Hf2ZrTiSe8 in C2/m
functional: HSE06+D3
volume of the unit cell: 594.8 Å³
number of formula units Z: 2